Simulation summary

barium orthovanadate (Ba3V2O8) (No. 166), Te_{V} defect, Te doping level: 25%; GGA-PBEsol (remark: doubtful); net spin magnetisation per cell 0.200 μ_B; maximum local spin moment 0.052 μ_B